Computed values

tungsten trioxide (space group P2_1/c, no. 14), interstitial lithium (Li_i), growth conditions giving the lowest defect formation energy by r²SCAN with HSE06 band edges → formation energy at the VBM for charge state +1 -2.69 eV, formation energy at the VBM for charge state 0 0.39 eV
wurtsalt ZnZrN2, nitrogen-on-zinc antisite defect (N_Zn), chemical potentials set by the host's decomposition products by r²SCAN with HSE06 band edges → formation energy at the VBM for charge state +2 2.35 eV, formation energy at the VBM for charge state -1 6.14 eV, formation energy at the VBM for charge state -2 8.05 eV, formation energy at the VBM for charge state -3 10.05 eV
YAg2GaS4 (space group P1, no. 1), magnesium at the yttrium position (Mg_Y), 1a site, fractional coordinates 0.38, 0.59, 0.97, growth limit where the defect forms most readily by r²SCAN with HSE06 band edges → formation energy at the VBM for charge state +1 0.47 eV, formation energy at the VBM for charge state 0 0.52 eV, formation energy at the VBM for charge state -1 1.02 eV
silver(III) oxide (space group Fdd2, no. 43), interstitial lithium (Li_i), chemical potentials set by the host's decomposition products by r²SCAN with HSE06 band edges → formation energy at the VBM for charge state +1 -0.74 eV, formation energy at the VBM for charge state 0 0.94 eV
CaAl2Te4 (space group P4/nbm, no. 125), calcium vacancy (V_Ca), growth conditions giving the lowest defect formation energy by r²SCAN+rVV10 with HSE06 band edges → formation energy at the VBM for charge state +2 1.72 eV, formation energy at the VBM for charge state +1 1.71 eV, formation energy at the VBM for charge state 0 1.80 eV, formation energy at the VBM for charge state -1 2.35 eV, formation energy at the VBM for charge state -2 2.60 eV
silicon diselenide (space group I-42d, no. 122), bromine at the selenium position (Br_Se), growth conditions giving the lowest defect formation energy by r²SCAN+rVV10 with HSE06 band edges → formation energy at the VBM for charge state +1 -0.30 eV, formation energy at the VBM for charge state 0 1.65 eV, formation energy at the VBM for charge state -1 3.81 eV
CdZnS2 (space group Pmc21), interstitial H, in the growth that favours it most by r²SCAN with HSE06 band edges → formation energy at the VBM for charge state +1 0.22 eV, formation energy at the VBM for charge state -1 4.22 eV
CaMg2As2 (space group P-3m1), Pr on Ca's site, in the growth that favours it most by r²SCAN with HSE06 band edges → formation energy at the VBM for charge state +1 -1.16 eV, formation energy at the VBM for charge state 0 0.44 eV
Ba2TiSnO6 (space group Fm-3m, no. 225), fluorine at the oxygen position (F_O), growth conditions giving the lowest defect formation energy by r²SCAN with HSE06 band edges (remark: further charges may be stable) → formation energy at the VBM for charge state +1 -2.22 eV, formation energy at the VBM for charge state 0 1.39 eV, formation energy at the VBM for charge state -1 5.92 eV
CuHg2GaS4 (space group I-4, no. 82), silicon at the gallium position (Si_Ga), growth conditions giving the lowest defect formation energy by r²SCAN with HSE06 band edges → formation energy at the VBM for charge state +1 -0.62 eV, formation energy at the VBM for charge state 0 0.36 eV
Gd2S3-type yttrium oxide, oxygen vacancy (V_O), 4c site (0.36, 0.25, 0.56), most favorable growth conditions for this defect by r²SCAN with HSE06 band edges → formation energy at the VBM for charge state +2 -7.11 eV
Sr2Bi2O2Se3 (space group C2/m, no. 12), lithium at the strontium position (Li_Sr), growth conditions giving the lowest defect formation energy by r²SCAN with HSE06 band edges → formation energy at the VBM for charge state 0 0.87 eV, formation energy at the VBM for charge state -1 0.88 eV
KCuZrS3 (space group Cmcm), Ho on Cu's site, in the growth that favours it most by r²SCAN with HSE06 band edges (remark: further charges may be stable) → formation energy at the VBM for charge state +2 0.64 eV
SrCu2O4 (space group I4_1/a, no. 88), strontium vacancy (V_Sr), chemical potentials set by the host's decomposition products by r²SCAN with HSE06 band edges (remark: further charges may be stable) → formation energy at the VBM for charge state +2 3.82 eV, formation energy at the VBM for charge state 0 5.36 eV, formation energy at the VBM for charge state -2 7.86 eV
half-Heusler TiPtGe (space group F-43m), N on Ge's site, in the growth that favours it most by r²SCAN with HSE06 band edges → formation energy at the VBM for charge state +1 5.48 eV, formation energy at the VBM for charge state 0 5.80 eV, formation energy at the VBM for charge state -1 6.42 eV, formation energy at the VBM for charge state -2 7.17 eV, formation energy at the VBM for charge state -3 8.13 eV
tellurium dioxide (space group C2/c, no. 15), chlorine at the oxygen position (Cl_O), growth conditions giving the lowest defect formation energy by r²SCAN+rVV10 with HSE06 band edges (remark: further charges may be stable) → formation energy at the VBM for charge state +1 0.00 eV, formation energy at the VBM for charge state 0 2.32 eV, formation energy at the VBM for charge state -1 4.60 eV